Calculated properties

Formula, Symmetry, System, Theory, Remark, Result
rock salt scandium(III) nitride, -, "carbon dopant on a nitrogen site (C_{N}), growth conditions most conducive to defect formation", r2SCAN with HSE06 band edges, -, formation energy with Fermi level at valence band top (charge 0) 1.48 eV; formation energy with Fermi level at valence band top (charge -1) 1.48 eV
CsPbAsO4, P2_1/m, "oxygen monovacancy (V_{O}), 2e position (0.91, 0.25, 0.69), grown under conditions most conducive to this defect", r2SCAN with HSE06 band edges, "further charges may be stable; From another starting structure this defect rearranged the whole cell, so a lower form exists, its energies are upper limits, and its levels may be wrong", formation energy with Fermi level at valence band top (charge +1) -0.78 eV; formation energy with Fermi level at valence band top (charge 0) 0.19 eV
W2O3(PO4)2, Pnma, "interstitial lithium (Li_{i}), growth conditions most conducive to defect formation", r2SCAN with HSE06 band edges, further charges may be stable, formation energy with Fermi level at valence band top (charge +1) -3.03 eV; formation energy with Fermi level at valence band top (charge 0) 0.12 eV
Na14Cd2O9, P-3, "indium dopant on a cadmium site (In_{Cd}), growth conditions most conducive to defect formation", r2SCAN with HSE06 band edges, -, formation energy with Fermi level at valence band top (charge +1) -1.97 eV; formation energy with Fermi level at valence band top (charge 0) 0.82 eV
GaAl2As3, Cc, "aluminum self-interstitial (Al_{i}), growth conditions most conducive to defect formation", r2SCAN with HSE06 band edges, further charges may be stable, formation energy with Fermi level at valence band top (charge +3) 0.86 eV; formation energy with Fermi level at valence band top (charge +2) 1.64 eV
Na3AgO2, Ibam, "magnesium dopant on a sodium site (Mg_{Na}), lattice site 4a (0 0 0.25), growth environment most favourable for its incorporation", r2SCAN with HSE06 band edges, -, formation energy with Fermi level at valence band top (charge +1) 0.52 eV; formation energy with Fermi level at valence band top (charge 0) 2.59 eV
YCo3O6, C2/m, "fluorine dopant on an oxygen site (F_{O}), 8j site at (0.23, 0.33, 0.69), in equilibrium with the host's decomposition products", r2SCAN with HSE06 band edges, further charges may be stable, formation energy with Fermi level at valence band top (charge +1) 0.12 eV; formation energy with Fermi level at valence band top (charge 0) 2.68 eV; formation energy with Fermi level at valence band top (charge -1) 5.71 eV
LaTa3O9, C2/m, "nitrogen dopant on an oxygen site (N_{O}), 8j position, fractional coordinates 0.01, 0.24, 0.77, at the defect's most favourable allowed chemical potentials", r2SCAN with HSE06 band edges, further charges may be stable, formation energy with Fermi level at valence band top (charge +3) -1.42 eV; formation energy with Fermi level at valence band top (charge +2) -0.35 eV; formation energy with Fermi level at valence band top (charge +1) 1.11 eV; formation energy with Fermi level at valence band top (charge 0) 2.49 eV; formation energy with Fermi level at valence band top (charge -1) 4.11 eV
wurtzite boron nitride, -, "nitrogen monovacancy (V_{N}), growth conditions most conducive to defect formation", r2SCAN with HSE06 band edges, further charges may be stable, formation energy with Fermi level at valence band top (charge -3) 18.40 eV
wurtzite indium monoarsenide, -, "interstitial hydrogen (H_{i}), growth conditions most conducive to defect formation", r2SCAN+rVV10 with HSE06 band edges, -, formation energy with Fermi level at valence band top (charge +1) 1.30 eV; formation energy with Fermi level at valence band top (charge 0) 1.76 eV; formation energy with Fermi level at valence band top (charge -1) 2.79 eV
MgSiAsP, Cc, "silicon-on-magnesium antisite (Si_{Mg}), growth conditions most conducive to defect formation", r2SCAN with HSE06 band edges, -, formation energy with Fermi level at valence band top (charge +2) -0.57 eV; formation energy with Fermi level at valence band top (charge +1) 0.65 eV; formation energy with Fermi level at valence band top (charge 0) 2.18 eV; formation energy with Fermi level at valence band top (charge -1) 4.31 eV; formation energy with Fermi level at valence band top (charge -2) 6.77 eV
silicon(IV) sulfide (SiS2), P2_1/c, "interstitial hydrogen (H_{i}), growth conditions most conducive to defect formation", r2SCAN+rVV10 with HSE06 band edges, -, formation energy with Fermi level at valence band top (charge +1) -0.32 eV; formation energy with Fermi level at valence band top (charge 0) 2.77 eV; formation energy with Fermi level at valence band top (charge -1) 4.43 eV
ordered BaSe0.5S0.5, R-3m, "selenium-on-sulfur antisite (Se_{S}), growth conditions most conducive to defect formation", r2SCAN+rVV10 with HSE06 band edges, -, formation energy with Fermi level at valence band top (charge +1) 0.15 eV; formation energy with Fermi level at valence band top (charge 0) 0.19 eV
OsGa3, P4_2/mnm, "aluminum dopant on a gallium site (Al_{Ga}), 8j position, fractional coordinates 0.35, 0.35, 0.27, at the defect's most favourable allowed chemical potentials", r2SCAN with HSE06 band edges, -, formation energy with Fermi level at valence band top (charge 0) 0.07 eV; formation energy with Fermi level at valence band top (charge -2) 2.97 eV
ordered CdSe0.2S0.8, R3m, "interstitial hydrogen (H_{i}), growth conditions most conducive to defect formation", r2SCAN+rVV10 with HSE06 band edges, -, formation energy with Fermi level at valence band top (charge +1) 0.50 eV; formation energy with Fermi level at valence band top (charge -1) 3.67 eV
lead bromoiodide (PbIBr), Pnma, "iodine self-interstitial (I_{i}), growth conditions most conducive to defect formation", r2SCAN+rVV10 with HSE06 band edges, further charges may be stable, formation energy with Fermi level at valence band top (charge +3) 0.90 eV; formation energy with Fermi level at valence band top (charge +2) 0.99 eV; formation energy with Fermi level at valence band top (charge +1) 1.36 eV; formation energy with Fermi level at valence band top (charge 0) 3.69 eV; formation energy with Fermi level at valence band top (charge -1) 5.29 eV
21R-carborundum, R3m, "titanium dopant on a silicon site (Ti_{Si}), lattice site 3a (0 0 0.62), growth environment most favourable for its incorporation", r2SCAN with HSE06 band edges, -, formation energy with Fermi level at valence band top (charge 0) 2.23 eV
C13H11ClCuN3, Cmc2_1, "bromine dopant on a chlorine site (Br_{Cl}), in equilibrium with the competing phases the host would decompose into", r2SCAN+rVV10 with HSE06 band edges, -, formation energy with Fermi level at valence band top (charge 0) 0.02 eV
MgGa2SnAs4, I-42m, "arsenic monovacancy (V_{As}), growth conditions most conducive to defect formation", r2SCAN+rVV10 with HSE06 band edges, -, formation energy with Fermi level at valence band top (charge +3) 2.35 eV; formation energy with Fermi level at valence band top (charge +2) 1.94 eV; formation energy with Fermi level at valence band top (charge +1) 1.42 eV; formation energy with Fermi level at valence band top (charge 0) 2.28 eV; formation energy with Fermi level at valence band top (charge -1) 3.19 eV; formation energy with Fermi level at valence band top (charge -2) 4.52 eV
Sb2Te2S, R-3m, "F on Te's site, in the growth that favours it most", r2SCAN+rVV10 with HSE06 band edges, -, formation energy with Fermi level at valence band top (charge +1) 0.75 eV; formation energy with Fermi level at valence band top (charge 0) 1.20 eV; formation energy with Fermi level at valence band top (charge -1) 1.77 eV
sodium monophosphide (NaP), P2_12_12_1, "phosphorus monovacancy (V_{P}), lattice site 4a (0.15 0.18 0.12), growth environment most favourable for its incorporation", r2SCAN with HSE06 band edges, -, formation energy with Fermi level at valence band top (charge +1) 0.30 eV
tetragonal dimagnesium titanate, -, "magnesium-on-titanium antisite (Mg_{Ti}), growth conditions most conducive to defect formation", r2SCAN with HSE06 band edges, further charges may be stable, formation energy with Fermi level at valence band top (charge 0) 3.56 eV; formation energy with Fermi level at valence band top (charge -1) 4.50 eV; formation energy with Fermi level at valence band top (charge -2) 6.67 eV
smirnite (Bi2O2(TeO3)), -, "tin dopant on a bismuth site (Sn_{Bi}), 4c site (0.38, 0.25, 0.48), most favorable growth conditions for this defect", r2SCAN+rVV10 with HSE06 band edges, -, formation energy with Fermi level at valence band top (charge -1) 3.87 eV
Zn3BeS4, I-42m, "beryllium-on-zinc antisite (Be_{Zn}), 4d position, fractional coordinates 0, 0.5, 0.25, optimal growth conditions for forming this defect", r2SCAN with HSE06 band edges, -, formation energy with Fermi level at valence band top (charge +2) 0.93 eV; formation energy with Fermi level at valence band top (charge 0) 0.12 eV; formation energy with Fermi level at valence band top (charge -2) 8.52 eV